| Crystal | Space group | Theory | Result | observed |
|---|---|---|---|---|
| BaCa₃Ni | Pm3̄m | DFT-r2SCAN | barium site moment 0.15 μB; nickel site moment 0.36 μB | - |
| CuMgO₈Pu₂ | Cmmm | DFT-r2SCAN | copper site moment -0.68 μB; plutonium site moment 1.91 μB | - |
| Br₈CsV₂ | P1̄ | r²SCAN+U+rVV10 | vanadium site moment 1.48 μB | - |
| C₁₄H₁₂CuN₆O₂S₂ | P1̄ | r²SCAN+rVV10 | copper site moment 0.67 μB; oxygen site moment 0.05 μB | - |
| Ni₂O₂₄P₆V₃W | P1 | r²SCAN+U | tungsten site moment -0.44 μB | - |
| C₂CuEuO₆ | C2/c | r²SCAN+U | europium site moment 6.33 μB; copper site moment -0.30 μB | - |
| CoMnSe₂ | P4̄m2 | r²SCAN+rVV10 | cobalt site moment -2.12 μB; manganese site moment 3.98 μB; selenium site moment -0.05 μB | - |
| Cs₂F₈Np | I4/mmm | r²SCAN+U | neptunium site moment 0.96 μB | - |
| Au₂FeRh | P4mm | DFT-r2SCAN | iron site moment 3.31 μB; rhodium site moment 0.84 μB | - |
| CoInTaSe3 | P21/m | DFT-r2SCAN | cobalt site moment 1.50 μB; tantalum site moment -0.24 μB | - |
| Cu₃F₁₂K₄Pd | Im3̄m | DFT-r2SCAN | copper site moment 0.70 μB; palladium site moment -1.22 μB | - |
| Cl₁₈K₂MnNb₆ | R3̄ | r²SCAN+U | manganese site moment 4.55 μB | - |
| antiperovskite AlCe₃N | - | DFT-r2SCAN | cerium site moment 0.77 μB; aluminum site moment -0.11 μB; nitrogen site moment -0.08 μB | - |
| Cs₂O₆PaU | Fm3̄m | DFT-r2SCAN | uranium site moment 0.93 μB | - |
| Au₉MnPd₂ | P4/mmm | DFT-r2SCAN | manganese site moment 4.38 μB; palladium site moment -0.04 μB | - |
| O₈PaPuV₂ | P1 | r²SCAN+U | protactinium site moment 0.07 μB; plutonium site moment 3.64 μB | - |
| Co₄HfMo | F4̄3m | DFT-r2SCAN | hafnium site moment -0.14 μB; molybdenum site moment 1.05 μB; cobalt site moment 1.76 μB | - |
| AlMn₂W | Fm3̄m | DFT-r2SCAN | manganese site moment 3.23 μB; tungsten site moment -0.94 μB; aluminum site moment -0.05 μB | - |
| Cr₈Cu₃NiS₁₆ | R3m | DFT-r2SCAN | nickel site moment -1.23 μB | - |
| Sr4Cu6F19 | I23 | DFT-r2SCAN | copper site moment 0.66 μB | - |
| Bi₂CaO₆Rh | P2₁/c | DFT-r2SCAN | rhodium site moment 0.44 μB | - |
| Ba₂MnPt₃Sb₄ | P4̄m2 | r²SCAN+rVV10 | manganese site moment 4.12 μB | - |
| C₅H₁₄N₂O₇Se₂V | P2₁ | r²SCAN+rVV10 | vanadium site moment 0.67 μB | - |
| Rb2KPuF6 | C2/m | DFT-r2SCAN | plutonium site moment 4.36 μB | - |
| F₆FeFr₂Rb | Fm3̄m | r²SCAN+U | iron site moment 4.10 μB; fluorine site moment 0.09 μB | - |
| K₂Co(C₂O₄)₂·6H₂O | P2₁/c | r²SCAN+U+rVV10 | cobalt site moment 2.63 μB | - |
| Na₆Co(SO₄)₄·4H₂O | P1̄ | r²SCAN+U | cobalt site moment 2.62 μB | - |
| AlCo₂Y₂ | Immm | DFT-r2SCAN | yttrium site moment -0.10 μB; cobalt site moment 1.49 μB | - |
| AsCrMn | P6̄2m | DFT-r2SCAN | chromium site moment 3.52 μB; manganese site moment -3.60 μB | AsCrMn (Cu2Sb type, P4/nmm): ordered moment 0.41 μB (for Cr, M(I) site, mainly Cr), ordered moment 3.14 μB (for Mn, M(II) site, mainly Mn) |
| Ta2VCo9 | P4/mmm | DFT-r2SCAN | tantalum site moment -0.27 μB; vanadium site moment -1.12 μB | - |
| BaCu₄O₄ | P4/nbm | r²SCAN+U | oxygen site moment 0.15 μB | - |
| NbV6Mo2 | C2/m | DFT-r2SCAN | molybdenum site moment -0.07 μB | - |